Task: estimate the MACE-MPA-0 (machine-learned potential) result for Mg<sub>3</sub>Y<sub>2</sub>La (space group P4/mmm) (remark: without LO-TO splitting).
Answer: highest-frequency Γ mode without LO–TO splitting 206 cm-1

Task: estimate the r2SCAN+rVV10 result for BaO(100) with a FeAl<sub>3</sub>Si<sub>2</sub>(001) overlayer.
Answer: closest atomic contact across the interface 1.75 Å and dipole potential step across the interface 2.61 eV

Q: What does r2SCAN meta-GGA give for ZnRhTeO<sub>6</sub> (space group P-31c)?
A: The Te-site V<sub>zz</sub> is 5.87 ×10²¹ V/m², the (V<sub>xx</sub> − V<sub>yy</sub>)/V<sub>zz</sub> at the Te site is 0.00, the O-site V<sub>zz</sub> is -11.7 ×10²¹ V/m², the (V<sub>xx</sub> − V<sub>yy</sub>)/V<sub>zz</sub> at the O site is 0.46, the absolute value of eQV_zz/h at the oxygen nucleus is 7.25 MHz and the highest ν<sub>NQR</sub>(O) is 2.09 MHz.

Q: What does DD-RSH-CAM give for V<sub>O</sub> in ordered inverse spinel Mg<sub>2</sub>TiO<sub>4</sub> (crystallographic site 8d, x/a = 0.03, y/b = 0.26, z/c = 0.75) (remark: further charges may be stable)?
A: The transition level ε(2+/+) measured from the VBM is 4.85 eV, the transition level ε(2+/+) measured down from the CBM is 2.26 eV, the transition level ε(+/0) measured from the VBM is 5.17 eV and the transition level ε(+/0) measured down from the CBM is 1.94 eV.